{"compound": "AgZnGaTe₃", "space_group": "Cm, No. 8", "system": "V_{Ga} center, in the growth that favours it most", "method": "r2SCAN+rVV10 with HSE06 band edges", "remark": "further charges may be stable", "formation energy with Fermi level at valence band top (charge -2) [eV]": 1.88, "formation energy with Fermi level at valence band top (charge -3) [eV]": 2.68}
{"compound": "Mg3ZnO4", "space_group": "Pmmm", "system": "O vacancy, site 2s at 0.5 0 0.24, in the growth that favours it most", "method": "r2SCAN with HSE06 band edges", "remark": "further charges may be stable", "formation energy with Fermi level at valence band top (charge +2) [eV]": -2.41, "formation energy with Fermi level at valence band top (charge +1) [eV]": -0.06, "formation energy with Fermi level at valence band top (charge 0) [eV]": 2.74}
{"compound": "MgCdSe2", "space_group": "P3m1", "system": "N on Se's site, site 1b at 1/3 2/3 0.11, in the growth that favours it most", "method": "r2SCAN+rVV10 with HSE06 band edges", "formation energy with Fermi level at valence band top (charge +3) [eV]": 2.86, "formation energy with Fermi level at valence band top (charge +2) [eV]": 2.92, "formation energy with Fermi level at valence band top (charge 0) [eV]": 3.13, "formation energy with Fermi level at valence band top (charge -1) [eV]": 3.51}
{"compound": "ZrS3", "space_group": "P21/m", "system": "Cl on S's site, site 2e at 0.74 0.25 0.45, in the growth that favours it most", "method": "r2SCAN+rVV10 with HSE06 band edges", "remark": "further charges may be stable", "formation energy with Fermi level at valence band top (charge +1) [eV]": -0.53, "formation energy with Fermi level at valence band top (charge 0) [eV]": 1.33}
{"compound": "Ca6SnO8", "space_group": "Fm-3m", "system": "Tb on Ca's site, in the growth that favours it most", "method": "r2SCAN with HSE06 band edges", "remark": "further charges may be stable", "formation energy with Fermi level at valence band top (charge +1) [eV]": -2.80}
{"compound": "Mg₄Te₃S", "space_group": "Pmn2₁, No. 31", "system": "F_{Te} center, site 2a at 0 0.16 0.61, in the growth that favours it most", "method": "r2SCAN+rVV10 with HSE06 band edges", "formation energy with Fermi level at valence band top (charge +1) [eV]": -0.23, "formation energy with Fermi level at valence band top (charge 0) [eV]": 2.18, "formation energy with Fermi level at valence band top (charge -1) [eV]": 4.66, "formation energy with Fermi level at valence band top (charge -2) [eV]": 8.58}
{"compound": "Nb₃SBr₇", "space_group": "P3m1, No. 156", "system": "O_{Br} center, site 3d at 0.83 0.17 0.73, in the growth that favours it most", "method": "r2SCAN+rVV10 with HSE06 band edges", "formation energy with Fermi level at valence band top (charge +1) [eV]": 0.44, "formation energy with Fermi level at valence band top (charge 0) [eV]": 0.81, "formation energy with Fermi level at valence band top (charge -1) [eV]": 2.03}
{"compound": "Cu₂ZnSnSe₃S", "space_group": "P1, No. 1", "system": "Al_{Sn} center, in the growth that favours it most", "method": "r2SCAN with HSE06 band edges", "formation energy with Fermi level at valence band top (charge 0) [eV]": 0.92, "formation energy with Fermi level at valence band top (charge -1) [eV]": 0.96}
{"compound": "Ca₃Ge₂As₄", "space_group": "P2₁/c, No. 14", "system": "V_{Ca} center, site 4e at 0.26 0.06 0.51, in the growth that favours it most", "method": "r2SCAN with HSE06 band edges", "remark": "further charges may be stable", "formation energy with Fermi level at valence band top (charge -2) [eV]": 2.76}
{"compound": "Sr₂TaN₃", "space_group": "C2/c, No. 15", "system": "Sr_{Ta} center, in the growth that favours it most", "method": "r2SCAN with HSE06 band edges", "formation energy with Fermi level at valence band top (charge +3) [eV]": 0.10, "formation energy with Fermi level at valence band top (charge +2) [eV]": 1.15, "formation energy with Fermi level at valence band top (charge 0) [eV]": 3.21, "formation energy with Fermi level at valence band top (charge -2) [eV]": 7.90, "formation energy with Fermi level at valence band top (charge -3) [eV]": 10.19}
{"compound": "BaNbSbO₆", "space_group": "P3̄1c, No. 163", "system": "Si_{Sb} center, in the growth that favours it most", "method": "r2SCAN with HSE06 band edges", "remark": "further charges may be stable", "formation energy with Fermi level at valence band top (charge 0) [eV]": 2.52, "formation energy with Fermi level at valence band top (charge -1) [eV]": 3.98}
{"compound": "LiNbO3-type zinc metatitanate", "system": "V_{Zn} center, in the growth that favours it most", "method": "r2SCAN with HSE06 band edges", "formation energy with Fermi level at valence band top (charge +1) [eV]": 2.65, "formation energy with Fermi level at valence band top (charge -2) [eV]": 5.42}